First-principles data

When Sr2LaTaN4 (space group Pmn21) is calculated with r2SCAN (remark: without LO-TO splitting), the top optical phonon is 793 cm-1.

We ran r2SCAN on LuH2O2Cl (space group P21/m) (remark: without LO-TO splitting) and found that its top optical phonon is 3707 cm-1.

When Al2In2GaN5 (space group R-3m) is calculated with r2SCAN (remark: without LO-TO splitting), the top optical phonon is 722 cm-1.

We ran r2SCAN on Ag5In2F12 (space group C2/m) (remark: has imaginary modes; without LO-TO splitting) and found that its top optical phonon is 494 cm-1.

When Sr2Zn2In2Al3Ga (space group C2) (with the lattice vectors of Sr2Zn2In2Cd3Ga) is calculated with PBEsol (remark: without LO-TO splitting), the top optical phonon is 285 cm-1.

We ran vdW-DF-cx on selenium(IV) fluoride (SeF4) (space group P21) (remark: doubtful: it relaxed to a cell whose proportions differ from the given one's by over 8%; without LO-TO splitting) and found that its top optical phonon is 645 cm-1.

When MnRhNiZn (space group Pmmm) is calculated with LDA (remark: without LO-TO splitting), the top optical phonon is 293 cm-1.

We ran r2SCAN on rhombohedral lanthanum gallium oxide (space group R-3c) (external pressure of 10 GPa) (remark: without LO-TO splitting) and found that its top optical phonon is 782 cm-1.